Simulation summary

r²SCAN+rVV10 gives C₉H₄OF₄ (space group P1, No. 1) a single-crystal elastic constant C24 of 4.3 GPa, a single-crystal elastic constant C25 of 0.0 GPa, a single-crystal elastic constant C26 of -6.2 GPa, a single-crystal elastic constant C34 of 7.2 GPa, a single-crystal elastic constant C35 of 8.9 GPa and a single-crystal elastic constant C36 of 2.1 GPa.

r2SCAN predicts that SnNi₂Sc₂ (space group Cmmm, No. 65) has an electric field gradient V_zz at Sc of -1.90 ×10²¹ V/m², a scandium electric field gradient (EFG) asymmetry parameter of 0.12, a Sc NQCC (absolute value) of 10.1 MHz, a Sc NQR frequency ν_NQR (highest line) of 2.16 MHz, an electric field gradient V_zz at Ni of 7.10 ×10²¹ V/m² and a nickel electric field gradient (EFG) asymmetry parameter of 0.29.

r²SCAN+rVV10 predicts that SnSrAs (space group P4/nmm, No. 129) has an electric field gradient V_zz at Sr of 7.49 ×10²¹ V/m², a strontium electric field gradient (EFG) asymmetry parameter of 0.00, a Sr NQCC (absolute value) of 55.3 MHz, a Sr NQR frequency ν_NQR (highest line) of 9.21 MHz, an electric field gradient V_zz at Sn of -18.1 ×10²¹ V/m² and a tin electric field gradient (EFG) asymmetry parameter of 0.00.

r2SCAN predicts that a neutral missing sulfur atom (site 2 of 3) in Mo₃S₃Se₂Te (space group P3m1, No. 156) (36-atom simulation cell) (remark: doubtful) has a net spin magnetic moment per cell of 0.262 Bohr magnetons and a highest spin moment of any atom of 0.086 Bohr magnetons.

r²SCAN+U gives Fe₂Y₂Ba₄O₁₁ (space group Pmc2₁, No. 26) a m_e* of 7.00 m₀.

HSE06 gives TiPt₂Ba₃O₉ (space group P6₃/mmc, No. 194) a calculated band gap of 3.20 eV.

HSE06 predicts that Hg4SeTe3 (space group Amm2) (on the lattice of Cd4SeTe3) has a calculated band gap of 0.00 eV.

Experiment gives Ho (P63/mmc) a saturation moment per atom of 10.34 μB (hcp, 0 K). rVV10 predicts that hcp Ho (space group P6₃/mmc, No. 194) (remark: 4f moments left out) has a magnetic moment of 0.00 μ_B/atom.

r2SCAN predicts that Rh₂NiNa₂Se₆ (space group C2/m, No. 12) has a shortest Ni–Se bond length of 2.42 Å, a shortest Rh–Se bond length of 2.49 Å and a shortest Na–Se bond length of 2.97 Å.

r2SCAN predicts that Hf4GaGe (space group I422) has a heat of formation of -0.61 eV per atom.

r²SCAN+rVV10 gives In₂BaP₂ (space group P6₃/mmc, No. 194) (for T = 300 K) a phonon frequency below which 50% of the heat is carried for a grain size of 100 nm of 66 1/cm and a phonon frequency below which 90% of the heat is carried for a grain size of 100 nm of 116 1/cm.

r2SCAN gives the 193Ir Mössbauer spectrum of LaIr3Sn2 (space group P6/mmm) an Ir isomer shift relative to Ir metal of -0.87 mm/s.

r2SCAN gives AlFe₃ (space group P2/m, No. 10) a plasma frequency ω_p of 5.67 eV, a root-mean-square Fermi velocity of 5.89 ×10⁵ m/s, a ρλ of 10.5 ×10⁻¹⁶ Ω m², a smallest principal plasma frequency of 5.39 eV, a highest plasma frequency ω_p in any direction of 5.82 eV and an electrical resistivity times electron mean free path (ρ·λ) for transport along the best axis of 9.56 ×10⁻¹⁶ Ω m².

r²SCAN+U gives MnOF (space group P41212) (at 600 K) a lattice contribution to the thermal conductivity along a within one grain of size 100 nm of 4.2 W/(m K), a lattice contribution to the thermal conductivity along b within one grain of size 100 nm of 4.2 W/(m K) and a lattice thermal conductivity along the c axis within a single 100 nm grain of 5.8 W/(m K).

r2SCAN predicts that Sc5Ni2Pt (space group I4/mcm) has a resistivity × MFP, worst axis of 27.9 ×10⁻¹⁶ Ω m².

r²SCAN+rVV10 predicts that Na₂SO₄·8H₂O (space group P1̄, No. 2) has a m_e* of 0.52 m₀.

r2SCAN gives Mg₄Y₅Ca (space group P4/mmm, No. 123) a cell volume per atom of 29.7 Å³ per atom.

r2SCAN predicts that AuCu₂Ti₂ (space group P4/mbm, No. 127) has a nearest-neighbour Cu–Cu distance of 2.41 Å, a shortest Ti–Cu bond length of 2.53 Å and a shortest Cu–Au bond length of 2.64 Å.

r²SCAN+rVV10 predicts that amorphous 68TiO₂-32ZrO₂ (mol%) (remark: a learned potential made the glass) has an amorphous limit of thermal conductivity (Cahill–Pohl) at 300 K of 1.1 W/(m K), a high-T Cahill-Watson-Pohl minimum thermal conductivity of 1.4 W/(m K), a longitudinal speed of sound of 6.24 km/s and a shear wave speed of 3.23 km/s.

r²SCAN+rVV10 predicts that Cs4EuBr6 (space group R-3c) has a m_e* of 0.39 m₀.

PBEsol predicts that AuPd₂V (space group P4/mmm, No. 123) (+0.75% [100] uniaxial strain) (remark: without LO-TO splitting) has a maximum zone-center phonon frequency (no LO-TO splitting) of 277 1/cm.

r²SCAN with spin–orbit coupling gives hole carriers in Zn₂Ge₂AsP₃ (space group C2, No. 5) a maximum S²σ/τ at 300 K for abs(S) ≥ 100 μV/K of 12 ×10¹⁰ W/(m K² s).

r2SCAN gives SnPdEr (101) (space group Pnma, No. 62) (outermost layer Er₂PdSn, subsurface PdSn) a specific surface energy of 1.11 J m⁻².

r²SCAN+U predicts that NbCoSr₃O₇ (space group Aea2, No. 41) has an effective electron mass in the a direction of 0.34 m₀ and a m_e* along b of 0.34 m₀.

r2SCAN predicts that IrMgNa₂O₄ (space group P2/m, No. 10) has a shortest Ir–O bond length of 2.02 Å, a shortest Mg–O bond length of 2.10 Å and a shortest Na–O bond length of 2.32 Å.

HSE06 with spin–orbit coupling gives hole carriers in MoO₃ (space group Pc, No. 7) a Seebeck coefficient (1e+18 cm⁻³ doping, 600 K) of 824 uV/K, a Seebeck coefficient (1e+19 cm⁻³ doping, 600 K) of 626 uV/K, a Seebeck coefficient (1e+20 cm⁻³ doping, 600 K) of 429 uV/K and a Seebeck coefficient (1e+21 cm⁻³ doping, 600 K) of 245 uV/K.

HISS predicts that CrTaSiC₃ (space group P3m1, No. 156) has a lowest optical phonon frequency at Γ (imaginary shown as negative) of 87.37 1/cm.

r2SCAN gives MoW₄Si₁₀ (space group C2/m, No. 12) a cell volume per atom of 13.4 Å³ per atom.

r2SCAN predicts that Fe₃Cr₃Ge₂B (space group P6̄2m, No. 189) has a maximum on-site magnetic moment of 2.30 Bohr magnetons, a μ_0M_s of 0.00 T, an abs(P(E_F)) of 0.00 % and an energy gain of the FM state over the most stable alternative spin configuration of -55 meV per magnetic atom.

a thermal average over PBEsol's bands (fitted to HSE06's, with spin-orbit coupling) gives Ba2OTe (space group P4/nmm) a m*_h,cond (HSE06 bands) of 0.959 m₀.

PBE0 predicts that Ga₄TeSeS₂ (space group Cm, No. 8) has a median optical excitation energy of 6.280 eV.

r²SCAN+rVV10 gives C₂₀H₁₈O₈ (space group P1̄, No. 2) an energy separation between the two highest valence bands of 0.70 eV.